Computed values

* MgHfPtCu [F-43m]: DFT (r2SCAN) first-neighbor distance r(Hf–Pt) 2.77 Å, first-neighbor distance r(Mg–Cu) 2.77 Å, first-neighbor distance r(Mg–Pt) 2.77 Å
* La2WC3 [Cmce]: DFT (r2SCAN) electron DOS mass m_de 0.42 m_0, CB effective density of states at 300 K 6.8e+18 cm⁻³, energy offset of the second conduction band from the first 0.27 eV, effective mass (holes) 0.65 m_0, hole DOS effective mass 1.0 m_0, hole effective density of states (Nv) at 300 K 2.7e+19 cm⁻³
* HoCuO3 [Cmc2_1], no spin: r²SCAN+U volume per atom 12.2 Å3/atom
* CaMg6Ga6 [Immm]: DFT (r2SCAN) interstitial electron count per f.u. 0.59
* TiV2O4 [P-1]: r²SCAN+U bulk modulus K 166 GPa
* MgTe2O5 [Pbcn]: hybrid DFT (HSE06) calculated E_g^dir 3.34 eV, calculated energy gap including spin-orbit interaction 3.29 eV
* Sc5Mg4 [I4/mmm]: DFT (r2SCAN) stiffness coefficient c11 111 GPa, stiffness coefficient c12 -2.2 GPa, stiffness coefficient c13 34.4 GPa, stiffness coefficient c33 74.4 GPa, stiffness coefficient c44 42.9 GPa, stiffness coefficient c66 8.7 GPa
* SnCd3SeTe3 [Amm2], +1.5% shear strain between [100] and [010]: DFT (r2SCAN) strain energy per atom 0.252 meV/atom, shear stress τ 0.159 GPa